Computed values

According to r²SCAN+rVV10 with independent particles and HSE06's gap, where absorption reaches 1 per μm, MgBe₂Ta₂N₄ (space group R-3m, No. 166) (remark: by direct transitions alone, 0.35 eV above the indirect gap) has an absorption onset (α = 1 μm⁻¹) of 1.37 eV.